Computed values

Crystal & Symmetry & Functional & Remark & Result \\
\hline
SrAuGa$_{2}$Ge & Imm2 & DFT-r2SCAN & - & unscreened Drude plasma energy 4.91 eV; lowest principal unscreened plasma frequency 4.16 eV; energy of the lowest-lying plasmon 12.60 eV; plasmonic FOM (−Re ε/Im ε) at 633 nm 0.54; solar absorptance of an opaque sample 35 %; visible light transmittance of a 10 nm film 35 % \\
CaMg$_{2}$As$_{2}$(10$\bar{1}$1) (P$\bar{3}$m1)/CaCd$_{2}$P$_{2}$(10$\bar{1}$1) (P$\bar{3}$m1) interface & - & r2SCAN+rVV10 & - & ideal work of separation 1.42 J m⁻²; shortest nearest-neighbor distance across the interface 2.56 angstrom; interface dipole Δ -0.467 eV \\
beta-cadmium diphosphide & P4$_{3}$2$_{1}$2 & DFT-r2SCAN & - & mean on-site interatomic force constant (IFC) for Cd 91 N/m; mean on-site interatomic force constant (IFC) for P 192 N/m \\
Pb$_{4}$MgS$_{2}$Se$_{3}$ & R$\bar{3}$m & DFT-HSE06 & - & cell volume per atom 26.4 Å³ per atom \\
mercury(II) molybdate & P2/c & DFT-r2SCAN & with spin-orbit coupling & signed distance to the hull of all other phases (positive above) 44 meV per atom \\
Pt$_{3}$Zn$_{2}$Ga(301) slab & Pmmm & r2SCAN+rVV10 & - & surface energy σ 1.53 J m⁻² \\
MnNiZn & Imm2 & DFT-r2SCAN & - & unscreened Drude plasma energy 6.26 eV; lowest principal unscreened plasma frequency 5.89 eV; energy of the lowest-lying plasmon 13.84 eV; solar absorptance of an opaque sample 42 %; visible light transmittance of a 10 nm film 30 %; hyperbolic window width 0.00 eV \\
NiPt(BO$_{3}$)$_{2}$ & R$\bar{3}$ & r2SCAN+U & - & F$_{vib}$ including zero-point energy at 50 K 104 meV per atom; F$_{vib}$ including zero-point energy at 100 K 104 meV per atom; F$_{vib}$ including zero-point energy at 200 K 98 meV per atom; F$_{vib}$ including zero-point energy at 298 K 88 meV per atom; F$_{vib}$ including zero-point energy at 600 K 27 meV per atom; F$_{vib}$ including zero-point energy at 1000 K -104 meV per atom \\